Calculated properties

- In in Ta at 450 K: r2SCAN grain-boundary segregation free energy ΔG_seg -0.346 eV, most negative segregation energy -0.279 eV, volume misfit of the solute atom 2.818 Å³
- Ni host with Ca solute at T = 600 K: r2SCAN grain-boundary segregation free energy ΔG_seg -1.51 eV, most negative segregation energy -1.68 eV, volume misfit of the solute atom 11.5 Å³
- Cu host with F solute at T = 650 K: r2SCAN grain-boundary segregation free energy ΔG_seg -0.923 eV, most negative segregation energy -1.23 eV, volume misfit of the solute atom 0.606 Å³
- Au host with H solute at T = 500 K: r2SCAN grain-boundary segregation free energy ΔG_seg -0.125 eV, most negative segregation energy -0.239 eV, volume misfit of the solute atom 5.167 Å³
- Ga in Pd at 650 K: r2SCAN grain-boundary segregation free energy ΔG_seg -0.354 eV, most negative segregation energy -0.627 eV, volume misfit of the solute atom -1.441 Å³